Calculated properties

[vdW-DF2] 6R-tantalum diselenide, selenium-site nitrogen (site 3 of 4), 1 in 16: mean density of states in a window of roughly ±0.4 eV centred on E_F = 0.554 states/eV per atom
[DFT (r2SCAN)] Ti5As3 (P63/mcm), neutral As vacancy, 32-atom cell: mean density of states in a window of roughly ±0.4 eV centred on E_F = 0.812 states/eV per atom
[rev-vdW-DF2] Nb4Pd5 (I4/mmm), neutral niobium-site vacancy, 27-atom cell: mean density of states in a window of roughly ±0.4 eV centred on E_F = 0.868 states/eV per atom
[HSEsol] Ba2Cu4SnSb3 (P-4m2): mean density of states in a window of roughly ±0.4 eV centred on E_F = 0.269 states/eV per atom
[SOGGA] Zr3Ni4Ge4 (Immm), +2.4% biaxial strain in the (001) plane: mean density of states in a window of roughly ±0.4 eV centred on E_F = 0.454 states/eV per atom
[vdW-DF-cx] IrPt3Ge4 (Pm), neutral platinum-site vacancy (site 1 of 3), 32-atom cell: mean density of states in a window of roughly ±0.4 eV centred on E_F = 0.284 states/eV per atom
[r²SCAN+D3(BJ)+SOC] SrAgCu2Sb2 (P-3m1), strontium-site hafnium, 1 in 4: mean density of states in a window of roughly ±0.4 eV centred on E_F = 0.279 states/eV per atom
[HSE12] InS (Cmcm): mean density of states in a window of roughly ±0.4 eV centred on E_F = 0.294 states/eV per atom